Calculated properties

Calculations on rhombohedral In₃SnGe₂Sb₃ (R3) with SevenNet-l3i5 (machine-learned potential) yield a unit cell volume (hexagonal axes, Z = 3) of 768.4 Å³.
Calculations on orthorhombic Hf₂TiVTa₄Ge₄ (Amm2) with HSE06 yield a cell volume (Z = 2) of 418.5 Å³ and a volume per atom of 17.44 Å³.
With r2SCAN, we obtain for monoclinic Sr₂HfSnO₆ (C2/m) a cell volume of 269.1 Å³, a number of atoms in the cell of 20 and a volume per atom of 13.46 Å³.
Calculations on RhCu8 (I4/mmm) with r2SCAN+D3(BJ)-ATM yield a volume of the conventional unit cell of 209.6 Å³ and a number of atoms in the cell of 18.
With MACE-MPA-0 (machine-learned potential), we obtain for rhombohedral InSi₂ (R-3m) a unit cell volume (hexagonal axes, Z = 3) of 199.2 Å³.
Calculations on monoclinic BiSeI (P2₁/m) with r2SCAN+D4 yield a conventional cell volume of 218.7 Å³ and a number of formula units Z of 2.
Calculations on cubic In₃BN₄ (P-43m) with PET-OMat-S (machine-learned potential) yield a unit-cell volume of 102.6 Å³, a number of atoms in the cell of 8 and a volume per atom of 12.83 Å³.
With AM05, we obtain for Ti4TaCu3 (P4/mmm) a cell volume V (Z = 1) of 117.3 Å³.